Computed values

Compound; Symmetry; System; Functional; Elastic Debye temperature [K]
BaCaSe2O6; R-3; -; DFT (PBEsol); 305.4
Na2ZnFeF6; C2/m; 1 + 1 superlattice; MACE-MPA-0 (machine-learned potential); 331.7
TiMoAuAl5; Pmm2; -; DFT (PBEsol); 463.3
LiBaBi; P-6m2; -; DFT (PBEsol); 187.7
Ba2Ag2Al; Immm; -; DFT (PBEsol); 170.9
SrAgO2; P4/mmm; -; r2SCAN meta-GGA; 391.5
wolframite-type ScNbO4; -; -; DFT (PBEsol); 543.1
Sr2ZrHfO6; C2/m; -; r2SCAN meta-GGA; 504.8
Sn2Si3C4Ge; P3m1; -; DFT (PBEsol); 531.3
Zn3SnPb2As3Sb3; Cm; -; DFT (PBEsol); 191.4
Rh2ZnGe; P4/mmm; -; HSE06 hybrid DFT; 312.0
SrPd2As2P2; Immm; -; HSE06 hybrid DFT; 273.5